DFT results

[r2SCAN] ordered In0.5Ga0.5O (#166), (0001) facet: work function = 4.01 eV